DFT results

## Ni4Al3 (space group I4/mmm)
r²SCAN results
unit-cell volume: 166.0 Å³
number of atoms in the cell: 14

## CSi3 (space group No. 115)
GGA-PBE results
cell volume V (Z = 1): 59.78 Å³
volume per atom: 14.95 Å³

## Cs2PtH2 (space group I4/mmm)
HSE results
unit cell volume (Z = 2): 271.3 Å³
volume per atom: 27.13 Å³

## Pb4SnTeS4 (space group No. 160)
HSE06+D3 results
unit cell volume (hexagonal axes): 787.8 Å³
number of formula units Z: 3

## TaWSe3Te (space group P3m1)
rVV10 results
unit cell volume: 140.6 Å³
number of formula units Z: 1

## RbBS3 (space group No. 14)
GGA-PBEsol results
unit cell volume (Z = 4): 462.6 Å³
volume per atom: 23.13 Å³

## tetragonal CaTiO3 perovskite
PET-OMAD-S (machine-learned potential) results
unit cell volume (20 atoms): 220.8 Å³

## PdNi3In6 (space group No. 156)
r²SCAN results
conventional cell volume: 182.1 Å³
number of formula units Z: 1